- Mg$_{16}$PdTi$_{15}$O$_{48}$ (space group R3, rhombohedral): r2SCAN cell volume (hexagonal axes) 2448 Å³, number of atoms in the cell 240
- WZr$_{3}$SeTe$_{7}$ (space group Pm, monoclinic): rev-vdW-DF2 cell volume (Z = 1) 340.8 Å³, volume per atom 28.40 Å³
- Cu$_{3}$AsSe$_{4}$ (space group Pmn2$_{1}$, orthorhombic): r2SCANh cell volume (16 atoms) 339.8 Å³, volume per atom 21.24 Å³
- Fe$_{6}$PtNi$_{5}$ (space group P4/mmm, tetragonal): EAM (force field) cell volume 138.6 Å³, number of atoms in the cell 12
- Cd$_{2}$GeSe$_{4}$ (space group I$\bar{4}$2m, tetragonal): MACE-MPA-0 (machine-learned potential) cell volume 419.4 Å³, number of formula units Z 2
- zinc-blende GaN: PET-OMat-S+D3(BJ) (machine-learned potential) cell volume (Z = 4) 92.09 Å³
- V7Ag (space group I4/mmm): MACE-MPA-0 (machine-learned potential) cell volume (16 atoms) 222.9 Å³
- Li$_{3}$Mn$_{3}$SbO$_{8}$ (space group C2/m, monoclinic): PBEsol cell volume 313.0 Å³, number of formula units Z 2
- SrBiO$_{3}$ (space group R$\bar{3}$, rhombohedral): r2SCAN cell volume (hexagonal axes) 498.9 Å³, number of atoms in the cell 30
- Ca$_{3}$Ga$_{2}$Sb$_{4}$ (space group C2/c, monoclinic): r2SCAN0 cell volume 1065 Å³, number of atoms in the cell 36
- Sn$_{2}$SiGeO$_{8}$ (space group Pmmm, orthorhombic): PET-OMat-S+D3(BJ) (machine-learned potential) cell volume 127.9 Å³, number of formula units Z 1
- SrAl$_{2}$HfO$_{6}$ (space group P4/mmm, tetragonal): r2SCAN+rVV10 cell volume (10 atoms) 98.86 Å³, volume per atom 9.886 Å³
- TaNbC2 (space group P-6): PBEsol cell volume (12 atoms) 142.9 Å³
- Nb$_{5}$Ga$_{3}$ (space group I4/mcm, tetragonal): PET-OMATPES (a learned potential that was trained on r2SCAN), at its own relaxed structure and not DFT's cell volume 543.4 Å³, number of atoms in the cell 32
- Ca$_{3}$Mg$_{2}$Zn$_{2}$ (space group C2/m, monoclinic): r2SCAN cell volume 378.7 Å³, number of atoms in the cell 14, volume per atom 27.05 Å³
- LiAlS$_{2}$ (space group P$\bar{4}$m2, tetragonal): PBEsol cell volume (4 atoms) 78.05 Å³
- Ba$_{4}$Cu$_{2}$Sc$_{2}$O$_{9}$ (space group Pmmm, orthorhombic): r2SCAN cell volume (17 atoms) 270.3 Å³
- CaCu$_{2}$SiS$_{4}$ (space group I$\bar{4}$2m, tetragonal): MACE-MPA-0 (machine-learned potential) cell volume (Z = 2) 320.2 Å³
- ScIrTe (space group F$\bar{4}$3m, cubic): r2SCAN cell volume 250.3 Å³, number of atoms in the cell 12
- MoTeSe (space group R3m, rhombohedral): optB88-vdW cell volume (hexagonal axes) 211.2 Å³, number of atoms in the cell 9
- Ge$_{2}$C (space group P$\bar{3}$m1, trigonal): PBE cell volume (6 atoms) 106.0 Å³, volume per atom 17.66 Å³
- GeSiC (space group P3m1, trigonal): WC cell volume (6 atoms) 83.83 Å³, volume per atom 13.97 Å³
- CdZnTe2 (space group P3m1): PET-OMat-S (machine-learned potential) cell volume 131.5 Å³, number of formula units Z 1
- LiScO$_{2}$ (space group I4$_{1}$/amd, tetragonal): r2SCAN cell volume (16 atoms) 162.1 Å³, volume per atom 10.13 Å³
- FeNi$_{2}$ (space group Cm, monoclinic): r2SCAN cell volume 131.6 Å³, number of formula units Z 4
- MgTe (space group P4$_{2}$/mnm, tetragonal): r2SCAN+rVV10 cell volume 278.1 Å³, number of atoms in the cell 8, volume per atom 34.76 Å³
- BaCdS$_{2}$ (space group Pnma, orthorhombic): HSEsol cell volume (Z = 4) 420.5 Å³
- Mg$_{2}$CdZn$_{2}$S$_{5}$ (space group I$\bar{4}$m2, tetragonal): HSE06 cell volume 441.7 Å³, number of formula units Z 2
- Sc$_{2}$AuGaGe$_{2}$ (space group Pmm2, orthorhombic): PBEsol cell volume (Z = 1) 105.4 Å³, volume per atom 17.56 Å³
- Rb$_{3}$ScF$_{6}$ (space group R$\bar{3}$, rhombohedral): r2SCAN cell volume (hexagonal axes, Z = 3) 582.0 Å³, volume per atom 19.40 Å³
- V2NH (space group P-3m1): PBEsol cell volume 31.96 Å³, number of atoms in the cell 4
- C4H6I2N2Zn (space group Cmcm): rVV10 cell volume 1005 Å³, number of formula units Z 4, volume per atom 16.75 Å³